First-principles data

Within r²SCAN+rVV10, MgSnAsP (I212121) (at 300 K) is found to have a cubic forces at classical thermal displacements percent of harmonic of 19, a four phonon percent of heat carrying phonons scattering of 9 and a tunnelling percent of conductivity of 1. a Zn2MgN2(11-20) slab (P-3m1, No. 164) (9.9 Å film) was studied in TM (remark: doubtful: it includes the strain energy of another functional's geometry), where its surface energy equals 1.9 J/m². The Mg_i defect in InGaZnO4 glass (mean over sites) was studied in DFT-r2SCAN (remark: the same calculation in HSE06 failed its lab check; a learned potential made the glass; only 1 of 6 sites gave a value), where its transition level above valence band (+2/0) equals 2.18 eV. C28H30N4O4 (P-1, No. 2) was studied in r²SCAN+rVV10 shifted to the HSE06 gap, where its refractive index at 589 nm (at 42° from c) equals 1.59, its refractive index at 589 nm (at 4° from b) equals 1.92 and its refractive index at 589 nm (at 31° from a) equals 2.07. Interstitial C in HfO2 (Pca21) was studied in r²SCAN with HSE06 band edges, where its transition level above valence band (0/-1) equals 3.62 eV, its transition level below conduction band (0/-1) equals 2.46 eV, its transition level above valence band (-1/-2) equals 3.72 eV and its transition level below conduction band (-1/-2) equals 2.37 eV. Within SevenNet-0 (machine-learned potential), Pd2SSe (P-4m2, No. 115) (remark: without LO-TO splitting) is found to have a highest zone-center phonon of 352 cm⁻¹. CsH2 (C2/m, No. 12) was studied in DFT-r2SCAN, where its energy above hull equals 16 meV/atom, its cohesive energy equals 1.94 eV/atom and its density equals 2.89 g/cm³. Within rVV10, SiSSe (Ima2) (+1% biaxial strain in the (010) plane) (remark: doubtful: it relaxed to a cell whose proportions differ from the given one's by over 8%) is found to have a volume of 27 Å³ per atom. BaCaMgAl (F-43m) was studied in DFT-r2SCAN, where its states at the Fermi level equals 0.77 per eV per atom. InAgTe2 (P-4m2, No. 115) was studied in r²SCAN+rVV10 shifted to the HSE06 gap, where its refractive index at long wavelengths equals 3.07, its electronic permittivity equals 9.42, its refractive index at 589 nm equals 3.23, its birefringence at long wavelengths equals 0.075, its birefringence at 589 nm equals 0.566 and its onset of direct absorption at 1 per μm equals 0.74 eV. As measured, InAgTe2 (I-42d) has an electronic permittivity of 11.9 (298 K). As measured, InAgTe2 (chalcopyrite, I-42d) has a refractive index of 3.4. Pt7ScP2 (I4/mmm, No. 139) was studied in DFT-r2SCAN, where its unscreened plasma energy of free electrons equals 4.41 eV, its least unscreened plasma energy over polarisations equals 4.28 eV, its lowest plasmon equals 16.60 eV, its sunlight absorbed by an opaque piece equals 44 %, its daylight through a 10 nm film equals 19 % and its width of hyperbolic range equals 0.00 eV. YZrO3 (C2) was studied in DFT-r2SCAN, where its magnetic moment equals 0.0 μB per atom. Within r²SCAN with HSE06 band edges, the Si_As defect in PbAs2O6 (P-31m, No. 162) (remark: further charges may be stable) is found to have a zero phonon line (electron capture at charge 0) of 3.66 eV, a relaxation energy (electron capture at charge 0) of 1.20 eV, a mean phonon energy (electron capture at charge 0) of 72 meV, a lower bound on the Huang Rhys factor (electron capture at charge 0) of 16.7, a classical barrier to nonradiative capture (electron capture at charge 0) of 1.27 eV and an emission peak if radiative (electron capture at charge 0) of 2.47 eV. MgHgSeS (R3m) was studied in DFT-r2SCAN, where its band edge's slope at 300 K (valence edge at a fixed lattice) equals 0.13 meV/K, its band edge's zero point shift (valence edge at a fixed lattice) equals 42 meV and its band edge's shift at 300 K (valence edge at a fixed lattice) equals 68 meV. Zn3PtMg2 (R-3m, No. 166) was studied in DFT-HSE06, where its volume equals 16 Å³ per atom. NiPS4 (P-1, No. 2) was studied in r²SCAN+rVV10, where its elastic constant (C11) equals 15.0 GPa, its elastic constant (C12) equals 13.0 GPa, its elastic constant (C13) equals 9.8 GPa, its elastic constant (C22) equals 47.6 GPa, its elastic constant (C23) equals 33.6 GPa and its elastic constant (C33) equals 40.6 GPa. Within DFT-r2SCAN, CuMnSnSe4 (Imma) is found to have a volume of 22 Å³ per atom. ReRaO4 (I41/a, No. 88) was studied in DFT-HSE06, where its sizes of the largest moments within atomic spheres (Re) equals 0.33 μB. The Mn_Cu defect in CuSrF4 (I4/mcm, No. 140) (1 in 4) was studied in DFT-PBEsol (remark: doubtful: the moment doesn't fit the electron count, so bands are partly filled on this k-mesh), where its net spin moment of the cell equals 6.98 μB and its largest spin moment on one atom equals 3.771 μB. Within DFT-HSE06, the (211) surface of GeF2 (Pnma) (ending in half a plane of F over F, from the bulk band edges) is found to have a surface ionization energy of 7.6 eV. Within DFT-r2SCAN, Ir6CrW (P4/mmm, No. 123) is found to have a formation energy of -0.3 eV per atom. Within DFT-r2SCAN, CsPTeO5 (P-1, No. 2) is found to have a computed least direct gap with spin-orbit coupling of 4.58 eV. Within DFT-r2SCAN, SmMn6Sn6 (P6/mmm) (remark: metallic, and in good metals electrons carry most of the heat) is found to have a bulk over shear modulus of 1.32, a longitudinal sound speed of 4.06 km/s, a transverse sound speed of 2.49 km/s, a mean sound speed of 2.75 km/s, a Debye temperature of 302 K and a minimum lattice thermal conductivity of 0.68 W/(m K). BaZn (Pm-3m) was studied in DFT-r2SCAN, where its highest mode slope equals 7.8 cm-1/GPa, its highest mode Gruneisen parameter equals 1.80, its least Gruneisen parameter of modes from 50 cm-1 equals 1.8 and its bulk modulus equals 23 GPa.